Ni₂CuAl₂ (#156)
functional: EAM (force field)
cell volume V: 149.5 Å³
number of atoms in the cell: 10
volume per atom: 14.95 Å³

InSb₂Te₄ (#166)
functional: r²SCAN+rVV10
unit cell volume (hexagonal axes, Z = 3): 669.7 Å³
volume per atom: 31.89 Å³

K2InBr5 (C2)
functional: MACE-MPA-0 (machine-learned potential)
volume of the conventional unit cell (Z = 2): 672.8 Å³

ScIr3B (P63/mmc)
functional: DFT-r2SCAN
volume of the unit cell (10 atoms): 143.8 Å³
volume per atom: 14.38 Å³

MgZnCd₂Te₃Se (#8)
functional: DFT-PBEsol
conventional cell volume: 490.0 Å³
number of formula units Z: 2

Pd₈Sn₂Ge (#123)
functional: DFT-r2SCAN
unit cell volume: 177.0 Å³
number of atoms in the cell: 11

Ta2SbO6F3 (C2)
functional: DFT-r2SCAN
cell volume V: 687.8 Å³
number of formula units Z: 4

Ga₂TeS (#123)
functional: DFT-r2SCAN
conventional cell volume: 86.98 Å³
number of atoms in the cell: 4

CsLiGa₂S₄ (#82)
functional: GAM
volume of the unit cell: 426.0 Å³
number of formula units Z: 2
volume per atom: 26.62 Å³

Pb2SiC (Cm)
functional: DFT-r2SCAN
cell volume: 352.9 Å³
number of formula units Z: 4

SrHOI (#186)
functional: DFT-r2SCAN
conventional cell volume: 182.4 Å³
number of formula units Z: 2

Ag6TcF12 (R-3)
functional: DFT-r2SCAN
volume of the unit cell (hexagonal axes): 856.1 Å³
number of atoms in the cell: 57